Simulation summary

| crystal | space group | case | method | remark | result | expt. |
|---|---|---|---|---|---|---|
| cubic AlGa₇P₈ | F4̄3m, no. 216 | magnesium-for-gallium substitution, site 24g at 0.0 0.25 0.25 | HSE | - | acceptor ionization energy (0/-) 0.07 eV; (0/-) defect level below the bottom of the conduction band 2.20 eV | - |
| Ba2LaAg5S6 | C2/m | K on Ba's site | r2SCAN with HSE06 band edges | - | acceptor ionization energy (0/-) 0.06 eV; (0/-) defect level below the bottom of the conduction band 2.19 eV | - |
| β-Ga2O3 | C2/m | Zn on Ga's site next to interstitial Li | PBE0 | - | (2+/+) defect level above the top of the valence band 0.77 eV; (+/0) defect level above the top of the valence band 0.89 eV | - |
| delta′-SrSiO₃ | - | silicon monovacancy, site 4e at 0.16 0.09 0.41 | HSE | - | (2+/+) defect level above the top of the valence band 0.73 eV; (2+/+) defect level below the bottom of the conduction band 5.77 eV; (+/0) defect level above the top of the valence band 1.20 eV; donor ionization energy (+/0) 5.31 eV; acceptor ionization energy (0/-) 1.87 eV; (0/-) defect level below the bottom of the conduction band 4.63 eV | - |
| rhombohedral AgBS₂ | R3c, no. 161 | sulfur monovacancy, site 18b at 0.04 0.25 0.64 | r2SCAN with HSE06 band edges | - | (2+/0) defect level above the top of the valence band 0.16 eV; (2+/0) defect level below the bottom of the conduction band 2.88 eV; acceptor ionization energy (0/-) 2.47 eV; (0/-) defect level below the bottom of the conduction band 0.57 eV; (-/2-) defect level above the top of the valence band 2.92 eV; (-/2-) defect level below the bottom of the conduction band 0.11 eV | - |
| hexagonal TiZnO₃ | - | aluminum-for-zinc substitution | HSE | further charges may be stable | (+/0) defect level above the top of the valence band 4.08 eV; donor ionization energy (+/0) 0.80 eV | - |
| monoclinic ZrO₂ | - | complex formed by an oxygen monovacancy and a titanium-for-zirconium substitution | HSE | - | acceptor ionization energy (0/-) 4.42 eV; (0/-) defect level below the bottom of the conduction band 0.79 eV | - |
| triclinic SnI₄O₁₂ | P1̄, no. 2 | chromium-for-tin substitution | r2SCAN+rVV10 with HSE06 band edges | - | (2+/+) defect level above the top of the valence band 0.64 eV; (2+/+) defect level below the bottom of the conduction band 3.57 eV; (+/0) defect level above the top of the valence band 1.12 eV; donor ionization energy (+/0) 3.08 eV; acceptor ionization energy (0/-) 1.62 eV; (0/-) defect level below the bottom of the conduction band 2.59 eV | - |
| monoclinic Ca₄Si₂O₇F₂ | P2₁/c, no. 14 | calcium monovacancy, site 4e at 0.33 0.14 0.92 | DD-RSH-CAM | - | acceptor ionization energy (0/-) 2.27 eV; (0/-) defect level below the bottom of the conduction band 6.65 eV; (-/2-) defect level above the top of the valence band 3.38 eV; (-/2-) defect level below the bottom of the conduction band 5.54 eV | - |
| hexagonal Al₅C₃N | P6₃/mmc, no. 194 | nitrogen monovacancy | HSE | further charges may be stable | (+/0) defect level above the top of the valence band 2.30 eV; donor ionization energy (+/0) 0.02 eV | - |
| Y3BiO3 | C2/m | F on O's site, site 4i at 0.31 0 0.59 | r2SCAN with HSE06 band edges | further charges may be stable | (+/-) defect level above the top of the valence band 0.22 eV; (+/-) defect level below the bottom of the conduction band 0.49 eV | - |
| tetragonal ZnCN₂ | I4̄2d, no. 122 | nitrogen self-interstitial | r2SCAN with HSE06 band edges | - | (+/-) defect level above the top of the valence band 2.44 eV; (+/-) defect level below the bottom of the conduction band 2.46 eV; (-/3-) defect level above the top of the valence band 3.47 eV; (-/3-) defect level below the bottom of the conduction band 1.43 eV | - |
| orthorhombic MgTe₂O₅ | Pbcn, no. 60 | hydrogen at an interstitial site | DD-RSH-CAM | - | (+/-) defect level above the top of the valence band 2.78 eV; (+/-) defect level below the bottom of the conduction band 1.47 eV | - |
| monoclinic Ca₂Ge₃O₈ | C2/m, no. 12 | antimony-for-germanium substitution, site 4h at 0 0.26 0.5 | DD-RSH-CAM | - | (+/-) defect level above the top of the valence band 5.67 eV; (+/-) defect level below the bottom of the conduction band 1.20 eV | - |
| monoclinic NaCaSiO₄H | P2₁, no. 4 | aluminum-for-silicon substitution | HSE | further charges may be stable | acceptor ionization energy (0/-) 1.03 eV; (0/-) defect level below the bottom of the conduction band 5.27 eV | - |
| orthorhombic SnAg₂Se₃ | Imm2, no. 44 | antimony-for-tin substitution | HSE | - | (+/0) defect level above the top of the valence band 0.03 eV; donor ionization energy (+/0) 0.08 eV | - |
| α-Al₂O₃ | R3̄c, no. 167 | complex formed by a hafnium-for-aluminum substitution and a hafnium-for-aluminum substitution | HSE | - | (2+/+) defect level above the top of the valence band 5.39 eV; (2+/+) defect level below the bottom of the conduction band 2.72 eV; (+/0) defect level above the top of the valence band 6.07 eV; donor ionization energy (+/0) 2.03 eV; acceptor ionization energy (0/-) 7.02 eV; (0/-) defect level below the bottom of the conduction band 1.09 eV | - |
| trigonal NbBaSbO₆ | P3̄1c, no. 163 | titanium-for-niobium substitution | HSE | - | (+/0) defect level above the top of the valence band 0.89 eV; donor ionization energy (+/0) 3.32 eV; acceptor ionization energy (0/-) 1.26 eV; (0/-) defect level below the bottom of the conduction band 2.95 eV | - |
| polar orthorhombic HfO₂ | Pca2₁, no. 29 | gold at an interstitial site | DD-RSH-CAM | further charges may be stable | (+/-) defect level above the top of the valence band 4.15 eV; (+/-) defect level below the bottom of the conduction band 3.04 eV | - |
| monoclinic Al₂GaSb₃ | Cc, no. 9 | aluminum monovacancy, site 4a at 0.0 0.42 1.0 | r2SCAN+rVV10 with HSE06 band edges | further charges may be stable | (+/-) defect level above the top of the valence band 0.26 eV; (+/-) defect level below the bottom of the conduction band 1.32 eV; (-/2-) defect level above the top of the valence band 0.53 eV; (-/2-) defect level below the bottom of the conduction band 1.05 eV; (2-/3-) defect level above the top of the valence band 0.78 eV; (2-/3-) defect level below the bottom of the conduction band 0.80 eV | - |
| zinc-blende GaAs | - | complex formed by a gallium monovacancy and a carbon-for-arsenic substitution | r²SCAN | C_As–v_Ga can rearrange into a lower defect | (-/2-) defect level above the top of the valence band 0.28 eV; (2-/3-) defect level above the top of the valence band 0.50 eV | - |
| Cu2BeSnSe4 | I-4 | Mg on Cu's site, site 2a at 0 0 0 | r2SCAN with HSE06 band edges | - | (+/0) defect level above the top of the valence band 1.19 eV; donor ionization energy (+/0) 0.01 eV | - |
| rhombohedral AlIn₃O₆ | R3̄, no. 148 | silicon-for-aluminum substitution, site 3a at 0 0 0 | r2SCAN with HSE06 band edges | further charges may be stable | (+/0) defect level above the top of the valence band 3.31 eV; donor ionization energy (+/0) 0.03 eV | - |
| HfZrO4 | Pc | Zr vacancy, an ordered alloy | HSE | v_Zr can rearrange into a lower defect | (2-/4-) defect level above the top of the valence band 1.93 eV; (2-/4-) defect level below the bottom of the conduction band 3.65 eV | - |
| amorphous Si₃N₄ | - | calcium-for-silicon substitution, mean over sites | r²SCAN | the same calculation in HSE06 failed its lab check in oxides; a learned potential made the glass | acceptor ionization energy (0/-) 0.73 eV; (-/2-) defect level above the top of the valence band 0.77 eV; (0/2-) defect level above the top of the valence band 0.75 eV | - |
| NaVO2F2 | P21 | F vacancy, site 2a at 0.36 0.5 0.24 | r2SCAN with HSE06 band edges | further charges may be stable | (+/0) defect level above the top of the valence band 2.50 eV; donor ionization energy (+/0) 1.36 eV | - |
| cubic InP | F4̄3m, no. 216 | nickel-for-indium substitution | r2SCAN+rVV10 with HSE06 band edges | - | acceptor ionization energy (0/-) 0.55 eV; (0/-) defect level below the bottom of the conduction band 0.86 eV | InP (F-43m): defect level above the valence band = 0.48 eV (for Ni, first acceptor, substitutional, DLTS) |
| takedaite (Ca₃B₂O₆) | - | beryllium-for-boron substitution | HSE | further charges may be stable | (+/0) defect level above the top of the valence band 0.69 eV; donor ionization energy (+/0) 6.06 eV; acceptor ionization energy (0/-) 0.98 eV; (0/-) defect level below the bottom of the conduction band 5.78 eV | - |
| HgGa4P4Se | R3m | La on Hg's site | HSE | - | (+/-) defect level above the top of the valence band 1.49 eV; (+/-) defect level below the bottom of the conduction band 0.14 eV | - |
| γ-B | - | copper at an interstitial site | HSE | - | (+/0) defect level above the top of the valence band 2.17 eV; donor ionization energy (+/0) 0.04 eV | - |
| rhombohedral HfS₂ | R3̄m, no. 166 | phosphorus-for-sulfur substitution | DD-RSH-CAM | - | acceptor ionization energy (0/-) 0.83 eV; (0/-) defect level below the bottom of the conduction band 1.20 eV | - |
| orthorhombic Cu₂SiSeS₂ | Imm2, no. 44 | aluminum-for-silicon substitution | r2SCAN with HSE06 band edges | - | acceptor ionization energy (0/-) 0.06 eV; (0/-) defect level below the bottom of the conduction band 1.21 eV | - |